With r²SCAN, we obtain for YMg2Sn3 in Cmmm, no. 65 a mean Bader charge on yttrium atoms of 1.46 e, a mean Bader charge on magnesium atoms of 1.43 e and a mean Bader charge on tin atoms of -1.44 e. With r²SCAN, we obtain for Hf3AuC in Cmcm, no. 63 a mean Bader charge on hafnium atoms of 1.53 e, a mean Bader charge on gold atoms of -2.24 e and a mean Bader charge on carbon atoms of -2.34 e.